Calculated properties

At the r²SCAN+rVV10 level, amorphous Bi68Nb20Ti12 oxide (remark: a learned potential made the glass) shows a cv (harmonic, 500 K) of 0.325 J g⁻¹ K⁻¹ and a cv (harmonic, 600 K) of 0.333 J g⁻¹ K⁻¹.